DFT results

| compound | symmetry | method | remark | result |
|---|---|---|---|---|
| Ag$_{2}$Se$_{3}$Sn | Imm2 | PET-OMat-S (machine-learned potential) | - | volume of the unit cell 344.4 Å³; number of formula units Z 2 |
| Ni$_{2}$RuSi$_{6}$ | Immm | PBE | - | unit cell volume 251.2 Å³; number of formula units Z 2 |
| Cs$_{2}$F$_{6}$Ru | P$\bar{3}$m1 | r2SCAN | - | cell volume V (9 atoms) 167.5 Å³ |
| Ba1 Ca1 O6 Sr1 W1 | #8 | r2SCAN-L | - | unit cell volume 289.0 Å³; number of formula units Z 2 |
| CaMgP | I4/mmm | r2SCAN+D4 | - | volume of the unit cell 252.5 Å³; number of formula units Z 4; volume per atom 21.05 Å³ |
| CdHg$_{3}$Se$_{8}$Zn$_{4}$ | P3m1 | r2SCAN | - | unit cell volume 414.7 Å³; number of formula units Z 1 |
| zinc-blende gallium monophosphide | - | LDA | - | volume of the conventional unit cell (8 atoms) 159.0 Å³ |
| CuLi$_{11}$Na$_{4}$O$_{32}$Si$_{8}$Sr$_{8}$ | I$\bar{4}$ | r2SCAN | - | unit cell volume 1489 Å³; number of atoms in the cell 128 |
| N$_{3}$TiW$_{2}$ | R32 | OFR2 | - | cell volume (hexagonal axes) 356.4 Å³; number of atoms in the cell 36 |
| Ir$_{2}$PbS$_{6}$ | P$\bar{3}$1m | HSE06 | - | unit-cell volume (Z = 1) 181.0 Å³; volume per atom 20.11 Å³ |
| Cs$_{2}$S$_{2}$Te | Cmc2$_{1}$ | r2SCAN+rVV10 | - | unit cell volume 711.2 Å³; number of formula units Z 4 |
| Hf3Ta2TiN6 | P3m1 | PBEsol | - | volume of the unit cell 128.4 Å³; number of formula units Z 1 |
| BaGe$_{3}$ | P6$_{3}$/mmc | r2SCAN+rVV10 | - | volume of the unit cell 204.2 Å³; number of atoms in the cell 8 |
| O$_{2}$Sm | C2/m | PBEsol | - | unit cell volume 161.4 Å³; number of formula units Z 4 |
| H$_{4}$Mg$_{2}$Rh | Immm | r2SCAN | - | unit-cell volume 149.2 Å³; number of atoms in the cell 14; volume per atom 10.66 Å³ |
| B5P3AsSb | R3m | PBEsol | - | unit-cell volume (hexagonal axes) 394.4 Å³; number of atoms in the cell 30 |
| Cu$_{2}$F$_{7}$LiMn | P$\bar{1}$ | PBE+U | - | volume of the unit cell (22 atoms) 280.7 Å³ |
| 1T-TiSe2 | P-3m1 | LDA | - | volume of the unit cell 60.32 Å³; number of atoms in the cell 3 |
| ordered W$_{0.6}$Mo$_{0.4}$S$_{2}$ | Cm | PET-OMAD-S+D3(BJ) (machine-learned potential) | - | cell volume 490.1 Å³; number of atoms in the cell 30 |
| AlGa$_{3}$Sb$_{4}$ | P$\bar{4}$3m | PBEsol | - | volume of the conventional unit cell 229.7 Å³; number of formula units Z 1 |
| MoO$_{12}$Sc$_{6}$ | R$\bar{3}$ | HSE06 | - | unit cell volume (hexagonal axes, 57 atoms) 641.2 Å³; volume per atom 11.25 Å³ |
| Cl$_{6}$Li$_{2}$Pt | Fm$\bar{3}$m | HSE06 | - | conventional cell volume 868.6 Å³; number of formula units Z 4; volume per atom 24.13 Å³ |
| Li$_{3}$MnPt$_{4}$Sn$_{4}$ | P$\bar{4}$3m | r2SCAN | not the ground state | cell volume 236.0 Å³; number of atoms in the cell 12 |
| AlCuLu | P6$_{3}$/mmc | PBEsol | - | unit-cell volume (Z = 2) 107.7 Å³; volume per atom 17.94 Å³ |